Simulation summary

At the WC level, Ni₂CoAl₄ [P4/mmm] shows a total magnetic moment per atom of 0.09 μB/atom.

According to r²SCAN, RhPdZnSn [I4̄m2] has a bare intraband plasma frequency ħω_p of 6.43 eV, a smallest principal Drude plasma energy ħω_p of 5.41 eV, a lowest-energy plasmon of 15.32 eV, a quasi-static Q_LSPR (−ε1/ε2) at 633 nm of 0.06, a solar-weighted absorptance of an optically thick sample of 41 % and a luminous transmittance T_lum for a 10 nm thin film of 40 %.

At the PBEsol level, InGa2AlSb4 [I-4] (+3% uniaxial strain along [110]) shows a lowest Γ-point phonon frequency excluding acoustic modes (imaginary reported as negative) of 48.89 cm-1.

At the PBE0 level, a defect pair of a substitutional N impurity at the O site and a substitutional Cu impurity at the Zn site (N_O–Cu_Zn) in wurtzite zinc(II) oxide [P6₃mc] shows an ε(+2/+3) − Ev of 0.93 eV, an ε(0/+2) − Ev of 1.13 eV and an ε(-1/0) − Ev of 1.88 eV.

According to r²SCAN, HfTi2Ge3F18 [P-1] has a formation energy of -3.16 eV/atom.

At the r2SCAN + SOC level, Fr2MnPo2 [Ibam] shows an orbital contribution to the Mn magnetic moment with spins oriented along the a axis of 0.070 μ_B and a m_orb(Mn) for M ∥ b of 0.068 μ_B.

According to HSE06, electrons as charge carriers in Tm(OH)₂Cl [P2₁/m] has a 900 K Seebeck coefficient when doped to 1e+18 carriers per cubic centimeter of -645 uV/K, a 900 K Seebeck coefficient when doped to 1e+19 carriers per cubic centimeter of -448 uV/K, a 900 K Seebeck coefficient when doped to 1e+20 carriers per cubic centimeter of -256 uV/K and a 900 K Seebeck coefficient when doped to 1e+21 carriers per cubic centimeter of -101 uV/K.

At the r2SCAN+U level, CaMn4O6 [P21] shows a spin splitting between the valence band edges of 0.55 eV and an opposite-spin conduction band edge above the CBM of 1.04 eV.

At the r2SCAN+U level, Na₂VO(P₂O₇) [P2₁/c] shows a total magnetic moment per atom of 0.04 μB/atom.

According to HSE06, Ag3AlF8 [P1] has a calculated smallest direct gap of 0.58 eV.

According to r²SCAN, ScHf₂N₃ [P3̄m1] has a shortest Hf–N bond length of 2.24 Å and a shortest Sc–N bond length of 2.27 Å.

According to r²SCAN, Sr₆GaN₅ [P6₃/mcm] (at T = 300 K) has a median MFP of heat-carrying phonons of 23 nm, a median heat-carrier speed of 2.6 km s⁻¹ and a median phonon lifetime (heat-carrying modes) of 7.9 ps.

According to r²SCAN, GaS (gallium(II) sulfide) [R3m] (remark: signs depend on the cell's orientation) has a d22 coefficient for second-harmonic generation of 19.5 pm/V, a d33 coefficient for second-harmonic generation of -1.62 pm/V and a d31 coefficient for second-harmonic generation of -0.77 pm/V.

According to r²SCAN, Fr2AgAlF6 [Fm-3m] has a band gap pressure coefficient of 19.0 meV/GPa, a calculated volumetric deformation potential of the energy gap of -0.96 eV, a calculated aV (lowest direct gap) of -0.96 eV and a bulk modulus (K) of 50.4 GPa.

According to PET-OMat-S (machine-learned potential), In₂Ga₂AlN₅ [I4̄m2] has a compression modulus of 149 GPa.

According to r2SCAN+rVV10, ordered K₀.₅Li₀.₅Te [Pnma] has a mean Bader charge on potassium atoms of 0.79 e, a mean Bader charge on lithium atoms of 0.89 e and a mean Bader charge on tellurium atoms of -0.84 e.

At the Boltzmann equation in r2SCAN+rVV10 level, Zn₂InPS₂ [Pca2₁] (temperature: 300) shows an average lattice thermal conductivity at 300 K (r2SCAN+rVV10) of 18.8 W/mK, a worst-direction phonon thermal conductivity kph at 300 K (Boltzmann transport, r2SCAN) of 17.62 W/mK, a highest-to-lowest directional ratio of lattice thermal conductivity κl at 300 K obtained by solving the BTE with r2SCAN force constants of 1.19, a r2SCAN BTE mode-averaged phonon linewidth normalized by frequency at 300 K of 1.50 % and a fractional contribution of intermode tunnelling to κph at T = 300 K from the phonon Boltzmann equation in r2SCAN of 1.00 %.

At the r2SCAN+rVV10 with HSE06 band edges level, a Sn-site vacancy (V_Sn) in 2H-tin(IV) sulfide [P3̄m1] shows a zero-phonon line (ZPL) for hole capture at q = +1 of 1.41 eV and a mean phonon energy of the q → q + 1 hole-capture transition with q = +1 of 17 meV.

At the r2SCAN+rVV10 level, lucabindiite (KAs₄O₆Cl) (remark: without LO-TO splitting) shows a highest phonon wavenumber at q = 0 (without LO–TO splitting) of 820 cm-1.

According to r²SCAN, CaLa₂Au₃ [Cmmm] has an imaginary dielectric function ε2 (interband only) at 3 eV of 3.4 and an imaginary dielectric function ε2 (interband only) at 5 eV of 7.8.

At the r2SCAN+rVV10 level, Ge₄₈Se₅S₄₇ glass (at.%) (remark: a learned potential made the glass) shows a ⟨Z*⟩ of Ge of 2.20 e, a ⟨Z*⟩ of S of -2.09 e and a ⟨Z*⟩ of Se of -1.79 e.

At the HSE06 level, C₅H₅Cl₂CuNO [P2₁/c] shows a maximum magnitude of the atomic-sphere moment μ(Cu) of 0.69 μ_B.

According to r2SCAN + SOC, Ta₂FeCoIr₂Zn₂ [P4̄m2] has a Co orbital magnetic moment (spin quantization axis along [110]) of 0.046 μ_B.

According to r2SCAN+rVV10, Ba₄BiTe₂Br [I4/mmm] has a shortest Ba–Bi bond length of 3.43 Å, a shortest Ba–Br bond length of 3.49 Å and a shortest Ba–Te bond length of 3.49 Å.